Q: What does r²SCAN+rVV10 give for orthorhombic Cl<sub>5</sub>Cs<sub>3</sub>Cu<sub>2</sub> (space group Pnma)?
A: The ⟨V<sub>Bader</sub>⟩(Cs) is 37.2 Å³, the ⟨V<sub>Bader</sub>⟩(Cu) is 14.3 Å³ and the ⟨V<sub>Bader</sub>⟩(Cl) is 32.7 Å³.

Task: estimate the r2SCAN meta-GGA result for Y2Pd2Ge3 (space group Cmcm).
Answer: ⟨V<sub>Bader</sub>⟩(Y) 15.7 Å³, ⟨V<sub>Bader</sub>⟩(Pd) 19.3 Å³ and ⟨V<sub>Bader</sub>⟩(Ge) 21.3 Å³

Task: estimate the r2SCAN meta-GGA result for rhombohedral AuInLaPd (space group R3m).
Answer: NN Pd–In separation 2.76 Å, NN Au–In separation 2.93 Å and NN La–Pd separation 2.95 Å

Task: estimate the SevenNet-0 (machine-learned potential) result for monoclinic NaO<sub>2</sub>RbZn (space group C2/c) (keeping the KNaZnO<sub>2</sub> lattice).
Answer: lowest zone-center optical phonon frequency (negative if imaginary) 57.17 cm^-1

Task: estimate the r2SCAN meta-GGA result for La2Pt4In3Sn (space group P-4m2).
Answer: average partial charge on lanthanum by Bader partitioning 1.68 e, average partial charge on platinum by Bader partitioning -1.33 e, average partial charge on indium by Bader partitioning 0.51 e and average partial charge on tin by Bader partitioning 0.41 e

Task: estimate the r2SCAN meta-GGA result for La6Mg2CoN (space group I4/m).
Answer: bare conduction-electron plasma energy E<sub>p</sub> 2.15 eV, minimum unscreened plasma energy over polarizations 1.84 eV, lowest plasmon energy 10.65 eV, LSPR quality factor −ε′/ε″ (λ = 633 nm) 0.11, fraction of incident sunlight absorbed by an opaque specimen 43 % and visible light transmittance of a 10 nm film 30 %

Q: What does r2SCAN meta-GGA give for monoclinic IrSc<sub>6</sub>Zn<sub>3</sub> (space group P2<sub>1</sub>/m)?
A: The Sc 3d projected DOS at the Fermi level (states/eV per Sc atom) is 0.80, the Ir 5d projected DOS at the Fermi level (states/eV per Ir atom) is 0.12 and the Zn 3d projected DOS at the Fermi level (states/eV per Zn atom) is 0.019.

Q: What does r²SCAN+rVV10 give for RbLaTe4 (space group P4/nbm)?
A: The in-plane (ab) hole effective mass is 0.33 mₑ and the m<sub>h</sub>* (∥ c) is 34 mₑ.